| Crystal | Space group | Functional | Result |
|---|---|---|---|
| K3SrTlSn3 | P-1 | DFT (r2SCAN) | volume of the unit cell 604.0 Å³; number of formula units Z 2; volume per atom 37.75 Å³ |
| Cr₃Nb₂WO₁₂ | I4₁md | r²SCAN+U | volume of the unit cell 779.8 Å³; number of formula units Z 4 |
| Cu2O | Cmcm | DFT (r2SCAN) | volume of the unit cell 156.8 Å³; number of atoms in the cell 12 |
| Ag3B7O13Cl | F-43c | hybrid DFT (HSE06) | volume of the unit cell (192 atoms) 1864 Å³ |
| Zn2Ga2Sn2Bi5Sb | C2 | PET-OMat-S (machine-learned potential) | volume of the unit cell 837.2 Å³; number of atoms in the cell 24 |
| MgSe (magnesium selenide) | Pmmn | DFT-PBEsol | volume of the unit cell 337.7 Å³; number of atoms in the cell 12; volume per atom 28.14 Å³ |
| GeS2 | P21/c | rVV10 | volume of the unit cell (Z = 4) 294.2 Å³; volume per atom 24.52 Å³ |
| RbBaInAs₂ | Ima2 | hybrid DFT (HSE06) | volume of the unit cell (Z = 4) 687.0 Å³ |
| CsCrF3 | Cc | r²SCAN+rVV10 | volume of the unit cell 684.0 Å³; number of formula units Z 8; volume per atom 17.10 Å³ |
| YZrRe3Ir | P63mc | DFT (r2SCAN) | volume of the unit cell 213.1 Å³; number of atoms in the cell 12 |
| NiCuAl | I4mm | MACE-MPA-0 (machine-learned potential) | volume of the unit cell 72.42 Å³; number of atoms in the cell 6; volume per atom 12.07 Å³ |
| HfMoSiC₃ | P3m1 | PET-OMat-S (machine-learned potential) | volume of the unit cell (12 atoms) 157.4 Å³; volume per atom 13.11 Å³ |
| YBiO₂Br₂ | P2₁/m | DFT (r2SCAN) | volume of the unit cell 259.0 Å³; number of atoms in the cell 12 |
| Zr₄CoNi₃Ge₄ | I4̄2m | DFT-PBEsol | volume of the unit cell 368.8 Å³; number of formula units Z 2 |
| ZrBe₂C₂ | P3̄m1 | DFT (r2SCAN) | volume of the unit cell (Z = 1) 47.10 Å³ |
| CaGa₂SnO₆ | R3̄ | SevenNet-0 (machine-learned potential) | volume of the unit cell (hexagonal axes, 30 atoms) 402.1 Å³ |
| La₂AsTe | P4/mmm | MACE-MPA-0 (machine-learned potential) | volume of the unit cell 127.2 Å³; number of atoms in the cell 4 |
| YZn2Al | Amm2 | r²SCAN+SOC | volume of the unit cell 295.4 Å³; number of formula units Z 4 |
| Sr₂Pd₄As₃Sb | P4̄m2 | r²SCAN+SOC | volume of the unit cell 208.2 Å³; number of formula units Z 1 |
| YNi₄In | F4̄3m | DFT (LDA) | volume of the unit cell 325.0 Å³; number of formula units Z 4 |
| HfTaC₂ | R3̄m | DFT-PBE | volume of the unit cell (hexagonal axes) 141.8 Å³; number of formula units Z 3 |
| BaNiO2 | Cmcm | r²SCAN+U+rVV10 | volume of the unit cell (Z = 4) 247.2 Å³ |
| Cs2SnO2S | Cmcm | r²SCAN+rVV10 | volume of the unit cell 582.7 Å³; number of formula units Z 4; volume per atom 24.28 Å³ |
| Sr₂LaIn₅As₆ | P3m1 | r²SCAN+rVV10 | volume of the unit cell 398.3 Å³; number of atoms in the cell 14; volume per atom 28.45 Å³ |
| Fe₃O₄ (ferrosoferric oxide) | Imma | r²SCAN+U | volume of the unit cell (56 atoms) 609.3 Å³; volume per atom 10.88 Å³ |
| BaFe₃(PO₄)₃ | Imma | r²SCAN+U | volume of the unit cell 950.0 Å³; number of atoms in the cell 76 |
| HgMo₆Se₈ | R3̄ | DFT (r2SCAN) | volume of the unit cell (hexagonal axes, 45 atoms) 968.9 Å³ |
| ScOs₂ | P6₃/mmc | r²SCAN+D4 | volume of the unit cell (Z = 4) 197.0 Å³ |
| Bi₃AsS₃ | R3m | DFT (r2SCAN) | volume of the unit cell (hexagonal axes, 21 atoms) 583.2 Å³ |
| Ba2PtPdSn4 | Amm2 | MACE-MPA-0 (machine-learned potential) | volume of the unit cell (16 atoms) 449.2 Å³ |
| Ag3Mg4In2AlS10 | C2 | DFT (r2SCAN) | volume of the unit cell 923.2 Å³; number of atoms in the cell 40 |
| V₂OF₈ | P2/c | r²SCAN+U | volume of the unit cell (Z = 4) 616.9 Å³; volume per atom 14.02 Å³ |